Calculated properties

| formula | symmetry | method | remark | result |
|---|---|---|---|---|
| Ba2ScGaO5 | Imma | PBEsol | - | conventional cell volume (36 atoms) 539.3 Å³ |
| TaVN2 | #25 | SevenNet-l3i5 (machine-learned potential) | - | cell volume V (4 atoms) 39.96 Å³ |
| hexagonal Na3Sb | P63/mmc | PET-OMat-S (machine-learned potential) | - | conventional cell volume 239.3 Å³; number of atoms in the cell 8 |
| CuCo2CrO4 | #12 | PET-OMat-S (machine-learned potential) | - | volume of the unit cell (Z = 2) 168.7 Å³ |
| Na2Mg2AsSb | #99 | LDA | - | unit cell volume 143.7 Å³; number of formula units Z 1 |
| RbTiTe2 | #166 | r2SCAN | - | volume of the unit cell (hexagonal axes, Z = 3) 386.3 Å³ |
| AgTaO3 | Pnma | r2SCAN | - | volume of the conventional unit cell 242.2 Å³; number of atoms in the cell 20 |
| MoO3 (molybdic anhydride) | #9 | TPSS | doubtful | unit-cell volume 231.4 Å³; number of atoms in the cell 16; volume per atom 14.46 Å³ |
| CdSb2Se4 | #12 | r2SCAN | - | cell volume V 796.9 Å³; number of atoms in the cell 28; volume per atom 28.46 Å³ |
| Al4PAs3 | #38 | GFN1-xTB (tight binding) | - | unit-cell volume 344.6 Å³; number of formula units Z 2 |
| Ta2WC3 | #12 | PET-MAD-S 1.6 (machine-learned potential) | - | cell volume V (24 atoms) 260.2 Å³ |
| Mg3S4 | #164 | r2SCAN | - | volume of the unit cell (Z = 1) 131.0 Å³ |
| Cu8Se3O | F-43m | r2SCAN+D4 | - | volume of the conventional unit cell 968.3 Å³; number of formula units Z 4 |
| LiLuNiSn | #216 | SG4 | - | cell volume (16 atoms) 260.8 Å³ |
| WRh2Cu | I4/mmm | PBEsol | - | cell volume V (8 atoms) 107.7 Å³ |
| NaBaAlS3 | #62 | r2SCAN | - | unit cell volume 1204 Å³; number of atoms in the cell 48; volume per atom 25.08 Å³ |
| LaBe2B2O6F | #31 | r2SCAN+rVV10 | - | unit cell volume 206.6 Å³; number of atoms in the cell 24 |
| BaSm2FeS5 | #140 | r2SCAN | - | unit-cell volume 820.1 Å³; number of formula units Z 4 |
| CuGaRhSe4 | P4122 | r2SCAN | - | volume of the conventional unit cell 567.0 Å³; number of formula units Z 4 |
| BaAg2As2 | #139 | HSE06 | - | cell volume V (10 atoms) 235.9 Å³ |
| Nb4C2SnS | #187 | LDA | - | volume of the conventional unit cell (Z = 1) 114.5 Å³ |
| Ta2Ni12Si7 | #147 | PBEsol | - | unit cell volume 246.9 Å³; number of atoms in the cell 21 |
| Co4Cu5 | #139 | PBEsol | - | volume of the conventional unit cell 196.3 Å³; number of atoms in the cell 18 |
| CuCo7 | #35 | EAM (force field) | - | volume of the unit cell 179.3 Å³; number of atoms in the cell 16; volume per atom 11.20 Å³ |